Computed values

CaScPt2Ga2 [P-3m1]; r²SCAN; intrinsic resistivity at 300 K 23.4 micro-ohm cm
Sc3Mg3PdPt2 [#189]; PBEsol + SOC; intrinsic resistivity at 300 K 120.0 micro-ohm cm
L12 TiIr3 [#221]; PBEsol + SOC; intrinsic resistivity at 300 K 13.0 micro-ohm cm
Y3Ir2AuIn3 [#189]; r²SCAN; intrinsic resistivity at 300 K 43.0 micro-ohm cm
MnNi4 [Immm]; GGA-PBEsol; intrinsic resistivity at 300 K 26.0 micro-ohm cm
Y2Pt3PdZn2 [#156]; GGA-PBEsol; intrinsic resistivity at 300 K 15.3 micro-ohm cm
Mo4Pt3Rh [#35]; GGA-PBEsol; intrinsic resistivity at 300 K 13.5 micro-ohm cm
Ca2PtCu3 [R-3m]; GGA-PBEsol; intrinsic resistivity at 300 K 20.9 micro-ohm cm
LaAl [#139]; GGA-PBEsol; intrinsic resistivity at 300 K 88.7 micro-ohm cm
WSi [#129]; PBEsol + SOC; intrinsic resistivity at 300 K 17.0 micro-ohm cm
Ca2Pt2Cd [Immm]; r²SCAN; intrinsic resistivity at 300 K 11.0 micro-ohm cm
AgAl5 [#123]; GGA-PBEsol; intrinsic resistivity at 300 K 4.8 micro-ohm cm
HfVGe [#129]; r²SCAN; intrinsic resistivity at 300 K 15.8 micro-ohm cm
Au3AgCu2 [#123], with the lattice vectors of Pd3AgCu2; GGA-PBEsol; intrinsic resistivity at 300 K 2.1 micro-ohm cm
cubic Laves phase LaAl2 [Fd-3m]; r²SCAN; intrinsic resistivity at 300 K 50.0 micro-ohm cm
Nb6TaZn [#139]; GGA-PBEsol (remark: doubtful); intrinsic resistivity at 300 K 69.1 micro-ohm cm